Computed values

Q: What does r²SCAN+rVV10 give for the (11-1) surface of LaCuTeSe (P21/c) (ending in Te over Cu)?
A: The Δz of surface Te (positive away from the slab center) is 0.08 Å.

Q: What does r2SCAN give for Ca7Cd3N2 (Cmmm)?
A: The cadmium 4d occupation number per atom is 10, the E_F-referenced center of mass of the occupied Cd 4d partial DOS is -8.79 eV, the nitrogen 2p occupation number per atom is 4.9 and the E_F-referenced center of mass of the occupied N 2p partial DOS is -2.13 eV.